Calculations on Tl2In3Cl2Br3 (Cm) with optB88-vdW yield a conventional cell volume (Z = 2) of 712.3 Å³.

Calculations on Pb5SSe2Te2 (R-3m) with DFT-r2SCAN yield a unit cell volume (hexagonal axes) of 927.3 Å³ and a number of formula units Z of 3.

With DFT-r2SCAN, we obtain for CeCu4Ga4Al4 (I4/mmm) a volume of the unit cell (26 atoms) of 399.1 Å³.

With DFT-PBE, we obtain for AuCuCl2 (P4/mmm) (remark: doubtful) a unit cell volume of 104.3 Å³, a number of formula units Z of 1 and a volume per atom of 26.07 Å³.

Calculations on lithium protactinium chloride (LiPaCl5) (C2/c) with r²SCAN+rVV10 yield a cell volume V of 835.0 Å³ and a number of atoms in the cell of 28.

With PET-OMAD-S (machine-learned potential), we obtain for gallium phosphide (GaP) (R-3m) a cell volume V (hexagonal axes) of 241.3 Å³ and a number of atoms in the cell of 12.

With DFT-r2SCAN, we obtain for antiperovskite Mn3ZnN a volume of the unit cell of 61.55 Å³, a number of atoms in the cell of 5 and a volume per atom of 12.31 Å³.

Calculations on europium manganese boride (EuMnB4) (Cmmm) with DFT-r2SCAN yield a conventional cell volume (24 atoms) of 242.6 Å³.

Calculations on NaSbO2 (C2/c) with DFT-r2SCAN yield a unit cell volume (Z = 4) of 247.4 Å³.

With DFT-PBEsol, we obtain for scandium carbide (Sc2C) (P63mc) a unit cell volume (6 atoms) of 104.2 Å³.

With DFT-PBE, we obtain for lutetium aluminum gallium oxide (Lu2AlGaO6) (R3) a unit-cell volume (hexagonal axes) of 332.8 Å³ and a number of atoms in the cell of 30.

Calculations on 1T-TiSe2 with vdW-DF2 yield a unit-cell volume (Z = 1) of 74.76 Å³ and a volume per atom of 24.92 Å³.

Calculations on sodium cadmium antimonide (NaCdSb) (Pnma) with MACE-MPA-0 (machine-learned potential) yield a unit cell volume (Z = 4) of 329.6 Å³.

Calculations on intermetallic Ti2Ni5Rh (Pbam) with DFT-r2SCAN yield a unit-cell volume (16 atoms) of 189.6 Å³ and a volume per atom of 11.85 Å³.

Calculations on YbOBr (P4/nmm) with DFT-r2SCAN yield a volume of the unit cell of 122.5 Å³ and a number of formula units Z of 2.

Calculations on intermetallic Ti2W10AlCu3 (Fmm2) with SevenNet-0 (machine-learned potential) yield a conventional cell volume of 965.9 Å³ and a number of formula units Z of 4.